Simulation summary

| compound | space group | theory | result |
|---|---|---|---|
| Na6MgBr6Cl2 | Fm-3m | r²SCAN+rVV10 | main component V_zz of the EFG tensor at Na -0.21 ×10²¹ V/m²; η_Q(Na) 0.38; Na quadrupolar coupling magnitude 0.524 MHz; position of the highest-frequency peak in the sodium NQR spectrum 0.268 MHz; main component V_zz of the EFG tensor at Mg 0.00 ×10²¹ V/m²; main component V_zz of the EFG tensor at Br 5.44 ×10²¹ V/m² |
| Ba3BiFe2O8 | P-3m1 | r²SCAN+U | main component V_zz of the EFG tensor at Bi -2.22 ×10²¹ V/m²; η_Q(Bi) 0.00; Bi quadrupolar coupling magnitude 22.6 MHz; position of the highest-frequency peak in the bismuth NQR spectrum 3.77 MHz; main component V_zz of the EFG tensor at Fe -9.26 ×10²¹ V/m²; η_Q(Fe) 0.00 |
| Ca₃InSn₂ | #123 | r²SCAN | main component V_zz of the EFG tensor at In 6.59 ×10²¹ V/m²; η_Q(In) 0.00; In quadrupolar coupling magnitude 123 MHz; position of the highest-frequency peak in the indium NQR spectrum 20.5 MHz; main component V_zz of the EFG tensor at Sn -6.55 ×10²¹ V/m²; η_Q(Sn) 0.00 |
| HfNbMo4 | Cmmm | r²SCAN | main component V_zz of the EFG tensor at Hf -3.10 ×10²¹ V/m²; η_Q(Hf) 0.86; Hf quadrupolar coupling magnitude 253 MHz; position of the highest-frequency peak in the hafnium NQR spectrum 49.9 MHz; main component V_zz of the EFG tensor at Nb 0.59 ×10²¹ V/m²; η_Q(Nb) 0.48 |
| CuAl₂Se₄ | #111 | r²SCAN | main component V_zz of the EFG tensor at Cu 1.26 ×10²¹ V/m²; η_Q(Cu) 0.00; Cu quadrupolar coupling magnitude 6.68 MHz; position of the highest-frequency peak in the copper NQR spectrum 3.34 MHz; main component V_zz of the EFG tensor at Al -0.26 ×10²¹ V/m²; η_Q(Al) 0.54 |
| double perovskite Ba₂YReO₆ | - | r²SCAN | main component V_zz of the EFG tensor at Ba 0.00 ×10²¹ V/m²; main component V_zz of the EFG tensor at Y 0.00 ×10²¹ V/m²; main component V_zz of the EFG tensor at Re 0.00 ×10²¹ V/m²; main component V_zz of the EFG tensor at O 2.27 ×10²¹ V/m²; η_Q(O) 0.00; O quadrupolar coupling magnitude 1.41 MHz |
| zinc(II) hydroxide (Zn(OH)₂) | #19 | r²SCAN | main component V_zz of the EFG tensor at Zn -1.58 ×10²¹ V/m²; η_Q(Zn) 0.35; Zn quadrupolar coupling magnitude 4.65 MHz; position of the highest-frequency peak in the zinc NQR spectrum 1.36 MHz |
| Y₂TaNbGe₂ | #115 | r²SCAN | main component V_zz of the EFG tensor at Nb 1.99 ×10²¹ V/m²; η_Q(Nb) 0.00; Nb quadrupolar coupling magnitude 15.4 MHz; position of the highest-frequency peak in the niobium NQR spectrum 2.57 MHz; main component V_zz of the EFG tensor at Ge 0.30 ×10²¹ V/m²; η_Q(Ge) 0.43 |
| Cu2F5 | C2/c | r²SCAN | main component V_zz of the EFG tensor at Cu -11.3 ×10²¹ V/m²; η_Q(Cu) 0.15; Cu quadrupolar coupling magnitude 60.0 MHz; position of the highest-frequency peak in the copper NQR spectrum 30.1 MHz |
| Ba2Sr2BiSbO | I4mm | r²SCAN+rVV10 | main component V_zz of the EFG tensor at O 2.41 ×10²¹ V/m²; η_Q(O) 0.00; O quadrupolar coupling magnitude 1.49 MHz; position of the highest-frequency peak in the oxygen NQR spectrum 0.447 MHz |
| Tl₆BrCl₅ | #12 | r²SCAN+rVV10 | main component V_zz of the EFG tensor at Br -0.70 ×10²¹ V/m²; η_Q(Br) 0.53; Br quadrupolar coupling magnitude 5.23 MHz; position of the highest-frequency peak in the bromine NQR spectrum 2.73 MHz |
| Rb₄KF₅ | #87 | r²SCAN | main component V_zz of the EFG tensor at Rb 1.40 ×10²¹ V/m²; η_Q(Rb) 0.40; Rb quadrupolar coupling magnitude 4.52 MHz; position of the highest-frequency peak in the rubidium NQR spectrum 2.32 MHz; main component V_zz of the EFG tensor at K 0.98 ×10²¹ V/m²; η_Q(K) 0.00 |